DFT results

Q: What does DFT (PBE) give for Lu₂HfO₄S (space group R-3m)?
A: The total magnetic moment per atom is 0.00 μB/atom.

Task: estimate the r2SCAN+U result for CsFeF5 (space group Immm).
Answer: total magnetic moment per atom 0.00 μB/atom